Computed values

- La(0001) (P6₃/mmc)/BaAgP(101̄0) (P6₃/mmc) junction: r2SCAN+rVV10 shortest nearest-neighbor distance across the interface 2.97 Å, interface dipole -0.02 eV
- Ti₃B₄(001) (Immm)/NbAs(001) (I4₁md) junction: r2SCAN+rVV10 shortest nearest-neighbor distance across the interface 2.45 Å
- CrSi₂(101̄0) (P6₂22)/CuGaSe₂(110) (I4̄2d) junction: r2SCAN+rVV10 shortest nearest-neighbor distance across the interface 2.29 Å
- SiO₂(101̄0) (P3₂21)/LaTaO₄(001) (P2₁/c) junction: r2SCAN+rVV10 shortest nearest-neighbor distance across the interface 1.62 Å
- Fm-3m Pt(100) on I41/a SrZnF4(001): r2SCAN+rVV10 shortest nearest-neighbor distance across the interface 2.37 Å, interface dipole 0.82 eV
- Ag(111) (Fm3̄m)/Sr₂Sn(001) (Pnma) junction, coincidence cell 4: r2SCAN+rVV10 shortest nearest-neighbor distance across the interface 2.86 Å, interface dipole 1.99 eV
- ZnAl₂O₄(111) (Fd3̄m)/GaN(112̄0) (P6₃mc) junction: r2SCAN+rVV10 shortest nearest-neighbor distance across the interface 1.78 Å
- In(001) (I4/mmm)/ZnSiN₂(010) (Pna2₁) junction: r2SCAN+rVV10 shortest nearest-neighbor distance across the interface 2.19 Å, interface dipole -0.547 eV